| compound | space group | system | method | remark | result |
|---|---|---|---|---|---|
| BaAg2MnV2O8 | P-3 | (0001) surface, ending in half a plane of Ba over O | r2SCAN+U | - | empty surface states below conduction bottom 0.23 eV; tensile surface stress averaged over directions 0.5 N/m |
| chalcopyrite silver aluminum disulfide | I-42d | -1.2% equibiaxial strain in (001) | DFT (PBEsol) | - | lowest optical phonon at the zone centre (negative if imaginary) 33.88 cm⁻¹; mean lattice thermal conductivity at 300 K 1.293 W/(m K); lattice thermal conductivity across the c axis at 300 K 1.315 W/(m K); lattice thermal conductivity along the c axis at 300 K 1.249 W/(m K); mean lattice thermal conductivity at 300 K with a single isotope of each element 1.299 W/(m K) |
| LaThN2I | P2_1/m | under 2 GPa pressure | mTASK | - | calculated smallest direct gap 3.833 eV |
| YZrPd2 | Amm2 | - | HSE06 hybrid DFT | - | volume 20 Å³ per atom |
| SrCu2GeSe4 | Ama2 | aluminum on the germanium site | r2SCAN with HSE06 band edges | - | transition level above valence band (0/-1) 0.09 eV; transition level below conduction band (0/-1) 1.61 eV |
| intermetallic ScAuZn4 | P6/mmm | - | r2SCAN meta-GGA | - | nearest neighbours (Zn–Zn) 2.51 Å; nearest neighbours (Au–Zn) 2.89 Å; nearest neighbours (Sc–Au) 2.90 Å |
| Sr4Be4(PO4)4(OH)3F | P1 | - | HSE06 hybrid DFT | - | volume 11 Å³ per atom |
| magnesium gallium germanide (Mg5Ga4Ge) | P4/mmm | - | r2SCAN meta-GGA | - | states at the Fermi level 0.32 per eV per atom |
| rubidium chromium sulfide (RbCr5S8) | C2/m | T = 300 K | r2SCAN meta-GGA | - | frequency below which heat is carried in 100 nm grains (50%) 118 cm-1; frequency below which heat is carried in 100 nm grains (90%) 217 cm-1 |
| CdZn3S3Se | Cm | - | HSE06 hybrid DFT | - | calculated band gap 2.6 eV |
| CoNiGa2 | Fm-3m | - | r2SCAN meta-GGA | - | magnetic moment 0.3 μB per atom |
| Tl2AgCuSe4 | I-4 | - | r2SCAN+rVV10 | - | field gradient Vzz (Ag) -1.22 ×10²¹ V/m²; field gradient's asymmetry (Ag) 0.00; field gradient Vzz (Cu) 0.71 ×10²¹ V/m²; field gradient's asymmetry (Cu) 0.00; quadrupole coupling size (Cu) 3.76 MHz; highest NQR line (Cu) 1.88 MHz |
| lutetium tantalum oxide (Lu2Ta2O7) | Fd-3m | conduction electrons | r2SCAN with spin–orbit coupling | The undoped crystal's own electrons and holes change the coefficient by 10 μV/K or more up to 10²¹ per cm³ at 300 K, up to 10²¹ at 600 K and up to 10²¹ at 900 K, and the second set's often at heavier doping and lower temperature too. Those values, of which some even have their sign reversed, hang on the overlap, and on giving electrons and holes the same relaxation time. r2SCAN can close a real gap. HSE06 gives these bands no gap | highest power factor over relaxation time (300 K) 4.0 ×10¹⁰ W/(m K² s); highest power factor over relaxation time (600 K) 2.4 ×10¹⁰ W/(m K² s); highest power factor over relaxation time (900 K) 0.56 ×10¹⁰ W/(m K² s) |
| intermetallic MgAg2Al2 | C2/m | +1.2% equibiaxial strain in (001) | EAM (force field) | doubtful: it relaxed to a cell whose proportions differ from the given one's by over 8% | volume 19 Å³ per atom |
| FeSbSe | P2_1/c | iron monovacancy, under the most favorable growth conditions for the defect | r2SCAN with HSE06 band edges | - | formation energy with Fermi level in mid gap 0.94 eV |
| cesium cerium selenide (CsCeSe2) | P6_3/mmc | - | r2SCAN+rVV10 | - | energy above hull 0.0 meV/atom; cohesive energy 4.66 eV/atom; density 5.13 g/cm³ |
| IrBiAs | P21/c | - | r2SCAN with spin–orbit coupling | The undoped crystal's own electrons and holes change the coefficient by 10 μV/K or more up to 10¹⁸ per cm³ at 300 K, up to 10²⁰ at 600 K and up to 10²⁰ at 900 K, and the second set's often at heavier doping and lower temperature too. Those values hang on the gap, and on giving electrons and holes the same relaxation time. r2SCAN usually makes a gap too narrow. HSE06 gives these bands a gap of 0.35 eV | undoped conductivity over relaxation time (300 K) 0.14 ×10¹⁸ per Ω m s; undoped conductivity over relaxation time (600 K) 1.6 ×10¹⁸ per Ω m s; undoped conductivity over relaxation time (900 K) 4.8 ×10¹⁸ per Ω m s |
| HfS2Cl2 | C2/m | free-standing 2D crystal, number of layers: 2 | r2SCAN+D3(BJ) | - | cleavage energy 0.3 J/m² |
| scandium manganese copper carbide (Sc2Mn4Cu3C3) | C2/c | - | r2SCAN meta-GGA | - | electrons per atom (filled shells, Sc 3d) 1.9; band centre from the Fermi level (filled shells, Sc 3d) -2.85 eV; electrons per atom (filled shells, Mn 3d) 5.7; band centre from the Fermi level (filled shells, Mn 3d) -2.80 eV; electrons per atom (filled shells, Cu 3d) 9.7; band centre from the Fermi level (filled shells, Cu 3d) -3.14 eV |
| nickel rhodium silicide (Ni3RhSi2) | Pmc2_1 | - | r2SCAN meta-GGA | - | interband ε2 (3 eV) 15; interband ε2 (5 eV) 8.3 |
| NaAu(IO3)4 | P1 | interstitial hydrogen atom, chemical potentials set by the host's decomposition products | r2SCAN with HSE06 band edges | - | formation energy with Fermi level at valence band top (charge +1) -1.55 eV; formation energy with Fermi level at valence band top (charge -1) 4.24 eV |
| yttrium platinum silver germanide (Y2Pt3AgGe4) | P-4m2 | - | r2SCAN meta-GGA | - | width of hyperbolic range 0.00 eV; mean interband ε2 from 800 to 2500 nm 25 |
| ZnBeS2 | I-42d | temperature: 300 | HSE06 hybrid DFT | - | lattice thermal conductivity along c at 300 K by the Boltzmann equation in HSE06 20.92 W/(m K) |
| ordered Mg0.5Hg0.5Te | R3m | - | Boltzmann equation in r2SCAN | - | share of the lattice thermal conductivity that is tunnelling between modes at 300 K by the Boltzmann equation in r2SCAN 3.95 %; ratio of the best direction's lattice thermal conductivity to the worst's at 300 K by the Boltzmann equation in r2SCAN 1.56; lattice thermal conductivity in its worst direction at 300 K by the Boltzmann equation in r2SCAN 1.31 W/(m K); mean width of the phonons, as a share of their frequency, at 300 K by the Boltzmann equation in r2SCAN 5.36 %; mean lattice thermal conductivity in r2SCAN at 300 K 1.8 W/(m K) |